{"compound": "Fe8Mn2Ni3Rh3", "space_group": "Amm2", "method": "MACE-MPA-0 (machine-learned potential)", "cell volume (Z = 2) [Å³]": 391.6, "volume per atom [Å³]": 12.24}
{"compound": "Hf3Zr2", "space_group": "C2/m", "method": "PET-OMat-S (machine-learned potential)", "cell volume [Å³]": 455.8, "number of atoms in the cell": 20}